DFT results

- Cs2K2HgBi2 (R-3m, rhombohedral): r2SCAN+rVV10 K quadrupolar coupling magnitude 1.21 MHz, highest ν_NQR(K) 0.606 MHz, electric field gradient V_zz at Bi 60.5 ×10²¹ V/m², Bi quadrupolar asymmetry parameter η_Q 0.00, Bi quadrupolar coupling magnitude 618 MHz, highest ν_NQR(Bi) 103 MHz
- MoCr2C(130) surface (Cmcm, orthorhombic), spin-unpolarized: r2SCAN specific surface energy 2.99 J/m2
- Li3Cr4O8 (R-3m): HSE06 calculated E_g^dir 2.05 eV
- Mg2Zn3STe4(11-20) surface (R3m, rhombohedral), 6.4 Å slab: PBEsol specific surface energy 0.38 J/m2